ordered Mg0.25Zn0.75Se0.25Te0.75 [Amm2]
functional: r²SCAN
average volume per atom: 28.3 Å³/atom